Computed values

Q: What does SCAN give for cubic MoCl₃ in Pm3̄m, cubic (under 1 GPa pressure)?
A: The optical reflectance for 589 nm light is 27.72 %, the n(589 nm) is 0.361, the k (589 nm) is 0.383 and the n(193 nm) is 2.121.

Task: estimate the r2SCAN meta-GGA result for hexagonal Sn₂In₃CoSc₃ in P6̄2m, hexagonal.
Answer: elastic stiffness constant C11 129 GPa, elastic stiffness constant C12 56.3 GPa, elastic stiffness constant C13 43.4 GPa, elastic stiffness constant C33 128 GPa and elastic stiffness constant C44 52.2 GPa

Task: estimate the PET-OMAD-S+D3(BJ) (machine-learned potential) result for tetragonal Mg₄RbAs₃ in P4/mmm, tetragonal.
Answer: wavenumber of the lowest-lying optical phonon at the Brillouin zone centre (negative if imaginary) 59.96 1/cm

Task: estimate the r2SCAN meta-GGA result for Hf2Pd2Zn3 in C2/m.
Answer: electric field gradient (EFG) Vzz at hafnium nuclei -6.40 ×10²¹ V/m², EFG asymmetry parameter η at the Hf site 0.01, magnitude of the Hf quadrupole coupling constant 522 MHz, highest zero-field quadrupole resonance frequency of the Hf nuclei 112 MHz, electric field gradient (EFG) Vzz at palladium nuclei -4.58 ×10²¹ V/m² and EFG asymmetry parameter η at the Pd site 0.84

Q: What does r2SCAN + SOC give for free holes in monoclinic Ti₂La₂O₅Se₂ in C2/m, monoclinic (remark: The undoped crystal's own electrons and holes change the coefficient by 10 μV/K or more up to 10¹⁸ per cm³ at 900 K, and the second set's often at heavier doping and lower temperature too. Those values hang on the gap, and on giving electrons and holes the same relaxation time. r2SCAN usually makes a gap too narrow. HSE06 gives these bands a gap of 1.50 eV)?
A: The peak thermoelectric power factor per relaxation time at 300 K is 4.4 ×10¹⁰ W/(m K² s), the peak thermoelectric power factor per relaxation time at 600 K is 8.0 ×10¹⁰ W/(m K² s) and the peak thermoelectric power factor per relaxation time at 900 K is 15 ×10¹⁰ W/(m K² s).

Task: estimate the r2SCAN+rVV10 result for CsDyS2 in R-3m.
Answer: elastic stiffness constant C11 89.9 GPa, elastic stiffness constant C12 24.5 GPa, elastic stiffness constant C13 27.5 GPa, elastic stiffness constant C33 96.8 GPa, elastic stiffness constant C44 28.6 GPa and elastic stiffness constant C14 11.0 GPa

Task: estimate the DFT (PBEsol) result for orthorhombic TiW₂Nb₂Ta in Cmmm, orthorhombic.
Answer: electronic density of states near the Fermi level (within about 0.2 eV) 1.124 states/eV per atom, G_VRH 56.31 GPa, polycrystalline Young's modulus (Hill) 154.8 GPa, unscreened plasma energy averaged over polarisation directions 6.127 eV, directionally averaged resistivity–mean free path product 6.711 10⁻¹⁶ Ω m² and polycrystalline Poisson's ratio ν (Hill average) 0.374

Q: What does HSE06, as a correction to r2SCAN+rVV10 give for the (011̄2) face of rhombohedral VGaF₆ in R3̄, rhombohedral?
A: The surface ionization energy (HSE06) is 9.35 eV and the EA (HSE06, most stable surface) is 5.61 eV.

Q: What does r2SCAN meta-GGA give for tetragonal Ni₂NpGe₂ in I4/mmm, tetragonal?
A: The DOS at the Fermi level is 0.73 per eV per atom.

Q: What does r2SCAN+rVV10 give for SrIn2P2 in R-3m?
A: The Pugh ratio (K/G) is 1.57, the longitudinal sound velocity is 4.75 km s⁻¹, the shear-wave speed cs is 2.79 km s⁻¹, the mean acoustic wave velocity is 3.09 km s⁻¹, the characteristic Debye temperature Θ is 310 K and the κL,min is 0.65 W/mK.

Task: estimate the r2SCAN meta-GGA result for alpha-P₃N₅ in C2/c, monoclinic (T = 600 K).
Answer: cutoff frequency for 50% of the phonon heat transport in 100 nm grains 222 1/cm and cutoff frequency for 90% of the phonon heat transport in 100 nm grains 671 1/cm

Q: What does r2SCAN meta-GGA give for rhombohedral Zn₃Rh₄Mg in R3̄m, rhombohedral?
A: The spectral width of the hyperbolic regime is 0.00 eV and the interband ε2 averaged over 800–2500 nm is 18.

Q: What does r2SCAN meta-GGA give for rhombohedral Ga₃InP₄ in R3m, rhombohedral?
A: The wavenumber of the lowest-lying optical phonon at the Brillouin zone centre (negative if imaginary) is 54.38 1/cm.

Q: What does r2SCAN meta-GGA give for monoclinic V₂SnO₆ in C2/m, monoclinic?
A: The per-atom electron population of the occupied O(2p) states is 4.9 and the occupied O 2p band centre relative to EF is -4.94 eV.

Q: What does r2SCAN+U+rVV10 give for orthorhombic MoAg₃Cl₈ in C222, orthorhombic?
A: The Mo magnetic moment is 2.02 μ_B.

Task: estimate the DFT (PBEsol) result for monoclinic Ag₃Pd₃CaSr₂Ba₃ in C2, monoclinic.
Answer: electronic density of states near the Fermi level (within about 0.4 eV) 0.510 states/eV per atom

Task: estimate the r2SCAN with HSE06 band edges result for the P_Si defect in cubic Al₂Ca₃Si₃O₁₂ in Ia3̄d, cubic (in the growth regime where the defect forms most readily).
Answer: formation energy for EF in the middle of the band gap 0.10 eV

Task: estimate the r2SCAN meta-GGA result for triclinic Ti₆BaO₁₃ in P1̄, triclinic.
Answer: band gap pressure coefficient -0.9 meV/GPa, computed volume deformation potential of the band gap aV 0.12 eV, computed rate of change of the minimum vertical gap with the natural logarithm of volume 0.14 eV and bulk modulus 136 GPa

Task: estimate the r2SCAN+rVV10 result for monoclinic Y₂CeK₃Se₆ in C2/m, monoclinic (T = 600 K).
Answer: median velocity of phonons carrying heat along the worst-conducting direction 0.97 km s⁻¹ and median relaxation time of heat-carrying phonons along the lowest-κ direction 5.0 ps

Task: estimate the r2SCAN+rVV10 result for monoclinic CsRbN₂H₄ in Pm, monoclinic.
Answer: me* 0.41 m_e

Q: What does r2SCAN meta-GGA give for tetragonal In₈SrLi₄ in I4/mmm, tetragonal?
A: The per-atom electron population of the occupied In(5s) states is 1.2, the occupied In 5s band centre relative to EF is -5.31 eV, the per-atom electron population of the occupied In(5p) states is 2.2 and the occupied In 5p band centre relative to EF is -2.79 eV.

Q: What does DFT (PBEsol) give for triclinic PtCrF₆ in P1̄, triclinic (opposite spins on successive (001) layers) (remark: doubtful)?
A: The E − E(FM start) is 83.80 meV per Cr atom.

Task: estimate the r2SCAN meta-GGA result for cubic GaSc₃ in Pm3̄m, cubic.
Answer: volume 21.0 Å3/atom

Q: What does r2SCAN meta-GGA give for ThCu4Al8 in I4/mmm?
A: The Drude plasma frequency is 4.28 eV, the r.m.s. Fermi speed is 5.49 ×10⁵ m/s, the product of resistivity and mean free path is 15.9 ×10⁻¹⁶ Ω m², the ħω_p,min is 4.22 eV, the plasma frequency along the direction where it is highest is 4.40 eV and the ρ0λ along the best axis is 14.3 ×10⁻¹⁶ Ω m².